{"formula": "ThSiSe", "sg": "#139", "xc": "PBEsol", "unit cell volume (Z = 4) [Å³]": 273.3}
{"formula": "Mo2Pb2NO5", "sg": "#123", "xc": "vdW-DF3-opt1", "unit cell volume [Å³]": 126.4, "number of atoms in the cell": 10}
{"formula": "Ga5FeY3", "sg": "#189", "xc": "HISS", "remark": "doubtful", "unit cell volume (9 atoms) [Å³]": 178.1, "volume per atom [Å³]": 19.79}
{"formula": "Ir4ErSr", "sg": "#216", "xc": "HISS", "unit cell volume (24 atoms) [Å³]": 431.4, "volume per atom [Å³]": 17.97}
{"formula": "Ti3B2N2", "sg": "#166", "xc": "r2SCAN", "unit cell volume (hexagonal axes, 21 atoms) [Å³]": 190.5, "volume per atom [Å³]": 9.070}
{"formula": "Sn2Sb2Te5", "sg": "#12", "xc": "r2SCAN+rVV10", "unit cell volume (Z = 2) [Å³]": 591.1}
{"formula": "Zn9Mo", "sg": "#166", "xc": "r2SCAN", "unit cell volume (hexagonal axes) [Å³]": 847.2, "number of formula units Z": 6}
{"formula": "Mg7Li", "sg": "#187", "xc": "PBEsol", "unit cell volume (8 atoms) [Å³]": 176.5, "volume per atom [Å³]": 22.06}